DFT results

[r2SCAN] ZnCuCa [Pnma, #62]: imaginary dielectric function ε_2 (interband only) at 3 eV = 6.1, imaginary dielectric function ε_2 (interband only) at 5 eV = 3.6
[r²SCAN+SOC] LiAlTe2 [I-42d]: valence-band Δ_SO = 0.83 eV, energy separation of the spin-split valence bands = 6 meV, coefficient α of the SOC-induced valence-band spin splitting = 0.21 eV Å, spin-orbit-induced spin splitting in the conduction band = 0.00 meV
[r²SCAN+rVV10] ErTlTe₂ [R3̄m, #166], calculated at 300 K: frequency ω at which the normalized cumulative κ_L of 100 nm grains reaches 50% = 33 cm^-1, frequency ω at which the normalized cumulative κ_L of 100 nm grains reaches 90% = 114 cm^-1
[r2SCAN] BaIn2O4 [Fd-3m], at 3 GPa: static k value = 10
[r²SCAN+rVV10] InYSe₃ [Pnma, #62]: ρ = 6.14 g cm⁻³, formation energy with respect to competing phases = 72 meV atom⁻¹, cohesive energy = 4.38 eV per atom
[optB88-vdW] K3GdF6 [P21/c]: total magnetic moment per atom = 0.7 Bohr magnetons per atom
[r²SCAN shifted to the HSE06 gap] ZnBiBaF₇ [P2₁/c, #14]: RI at 589 nm (vibration direction 21° from a) = 1.64, refractive index n for 589 nm light polarised at 25° to the c axis = 1.66, index of refraction along b at a wavelength of 589 nm = 1.67
[r2SCAN] Zr3C2S [P63/mmc]: imaginary dielectric function ε_2 (interband only) at 3 eV = 5.9, imaginary dielectric function ε_2 (interband only) at 5 eV = 9.1
[r²SCAN+SOC] La₂SiO₅ [C2/c, #15], electrons: peak thermoelectric power factor per relaxation time at 300 K = 3.1 ×10¹⁰ W/(m K² s), peak thermoelectric power factor per relaxation time at 600 K = 6.3 ×10¹⁰ W/(m K² s), peak thermoelectric power factor per relaxation time at 900 K = 6.9 ×10¹⁰ W/(m K² s)
[r2SCAN] Hf3TiZn4 [P4/mmm]: K = 122 GPa
[r²SCAN+rVV10 with HSE06 band edges] BaS(100) on top of HgCdTe₂(001) [zincblende (100)]: valence band offset ΔE_v (positive if lower in the substrate) = -1.19 eV, conduction band offset ΔE_c (positive if lower in the substrate) = 1.44 eV
[r2SCAN] Pt₆CrTi [P4/mmm, #123]: R at λ = 450 nm = 64 %, R at λ = 550 nm = 60 %, R at λ = 633 nm = 62 %, R at λ = 650 nm = 63 %
[r²SCAN with HSE06 band edges] 2-MnP₄, S(P) defect, lattice site 2i, frac. coords [0.24, 0.83, 0.12]: number of singly occupied orbitals in the +1 charge state = 0.00, number of singly occupied orbitals in the 0 charge state = 1
[r²SCAN+rVV10] Bi₂La₄Sb [I4̄2d, #122] (remark: metallic, and in good metals electrons carry most of the heat): Pugh's ductility index (B/G) = 1.76, longitudinal sound velocity = 3.37 km/s, transverse sound velocity = 1.92 km/s, average acoustic velocity = 2.13 km/s, Θ_D = 196 K, minimum lattice thermal conductivity = 0.38 W/m·K
[r2SCAN] Sb₂S₃O₁₂ [R3̄c, #167]: effective hole mass parallel to the ab plane = 1.1 m_e, effective hole mass along the crystallographic c axis = 1.5 m_e
[HSEsol] Ga₂AgPSe₂ [I4̄m2, #119]: onset of the high-absorption region (α ≥ 10/μm) = 2.754 eV, reflectivity R(λ = 589 nm) = 26.10 %, refractive index at 589 nm = 3.070, extinction coefficient at 589 nm = 0.228, refractive index at 193 nm = 2.408, extinction coefficient at 193 nm = 2.080
[r2SCAN] AlZn₂Pt₃Zr₃ [Amm2, #38]: V_zz(Zn) = 1.69 ×10²¹ V/m², electric field gradient asymmetry η at the zinc nucleus = 0.22, magnitude of C_Q(Zn) = 5.00 MHz, highest Zn NQR frequency = 1.49 MHz, V_zz(Al) = 0.24 ×10²¹ V/m², electric field gradient asymmetry η at the aluminum nucleus = 0.34
[r²SCAN+rVV10] RbSb4F13 [I4/m]: formation energy from the elements = -2.5 eV per atom
[r²SCAN+rVV10] RuO₂(100) grown on KNdS₂(101̄4): smallest cross-interface atomic separation = 2.30 Å, dipole potential step across the interface = 1.47 eV
[r2SCAN] MnSi₂B₁₂ [Pnma, #62]: shear modulus = 142 GPa, elastic modulus = 335 GPa
[r²SCAN+rVV10] PdGeTe₃ [C2/m, #12]: normalized first moment of the occupied Te 5s projected density of states about the VBM = -11.33 eV, Te 5p PDOS per atom integrated over occupied states = 4.1, normalized first moment of the occupied Te 5p projected density of states about the VBM = -2.89 eV
[r²SCAN with HSE06 band edges] ReLi₅O₆ [C2/m, #12], Liᵢ defect (remark: further charges may be stable): number of singly occupied orbitals in the +1 charge state = 0.00, number of singly occupied orbitals in the 0 charge state = 1
[r2SCAN] Al3PAs2 [Imm2]: hole effective mass m_h* harmonically averaged over directions = 0.299 m_e
[PET-OMAD-S (machine-learned potential)] Sn₂Pb₃MgSe₆ [P3m1, #156], shear strain of +5.4% between the [112̄0] and [11̄00] directions: energy difference ΔE with respect to the unstrained lattice = 5.805 meV atom⁻¹, σ_shear = 1.284 GPa
[r2SCAN] CoTiB₃ [Cmcm, #63], (001)-oriented surface, CoTiB3 termination above CoTiB3: isotropic part of the surface stress tensor (positive for tension) = 1.8 N/m
[HSE06] AgBi₃O₁₀P₂ [P1, #1]: calculated direct gap E_g^dir = 3.89 eV, calculated E_g (with SOC) = 3.23 eV, calculated direct band gap with SOC = 3.44 eV
[HSE06] MoTe₄Br [P1̄, #2]: calculated bandgap energy = 1.3 eV
[r²SCAN+SOC] Ni₃MnNb₂ [P6₃/mmc, #194]: magnetocrystalline anisotropy coefficient = -1.17 MJ/m³, MAE = -0.58 meV per magnetic atom, net spin magnetization = 0.37 T
[r2SCAN] Ti₂Sr₂Sb₂OF₂ [I4/mmm, #139], neutral V(Sb) defect, Sb-rich limit: unrelaxed formation energy E_f = 2.91 eV, change in total magnetic moment = 0.1 μ_B
[HSE06] Rb2HfMoN4 [I-4]: calculated direct gap E_g^dir = 3.04 eV, calculated E_g (with SOC) = 2.90 eV, calculated direct band gap with SOC = 3.02 eV
[r²SCAN+U] CrEuGeO₅ [Pbam, #55]: maximum spin moment within an atomic sphere = 6.08 μ_B, ΔE (lowest non-altermagnetic order minus lowest altermagnetic order) = -13 meV per magnetic atom
[r²SCAN+U+rVV10] FeCeI₆ [P3̄1m, #162]: energy above hull (E_hull) = 45 meV atom⁻¹, ρ = 5.00 g cm⁻³, SOC-corrected formation energy = -0.943 eV per atom